Simulation summary

| formula | symmetry | system | functional | remark | result | experiment |
|---|---|---|---|---|---|---|
| YNiC2 | Amm2 | - | r²SCAN | - | interband ε2 at 3 eV 9.3; interband ε2 at 5 eV 5.6 | - |
| ScAlN2(010) [wurtzite (10-10)]/Si(110), lattice match 3 | - | - | r2SCAN+rVV10 | - | work of separation (WoS) 2.03 J m-2; shortest distance across the interface 1.82 Å; interface dipole Δ -3.28 eV | - |
| BiS2 | C2/m | - | r2SCAN+rVV10 | - | ρ_calc 6.16 g/cm3; decomposition energy (negative if stable) 48 meV per atom; crystal binding energy relative to isolated atoms 3.21 eV per atom | - |
| TaNbMoP3 | Amm2 | (010) facet, 4.9 Å thick film | r2SCAN+SOC | doubtful: the cells may differ in a second way, such as a distortion that only some of them made, so their differences needn't come from the stated change | density of states within about 0.2 eV of the Fermi energy 0.663 states/eV per atom | - |
| hexagonal C(0001)/monoclinic HfO2(10-1) | - | - | r2SCAN+rVV10 | this method failed a lab check: work of separation | work of separation (WoS) 0.31 J m-2 | - |
| LaOs4Sb12 | Im-3 | - | MS2 | - | a-axis lattice constant 9.320 Å | a = 9.303 Å (filled skutterudite) |
| Sr5Ca3Mn5Ti3O24 | P1 | - | r2SCAN+U | - | hole effective mass along a 1.7 m₀; b-axis hole mass mh,b 2.7 m₀; hole effective mass along the c axis 4.7 m₀ | - |
| Mg3SeS2 | Cc | (010) facet | r²SCAN | - | surface ionisation energy 6.56 eV | - |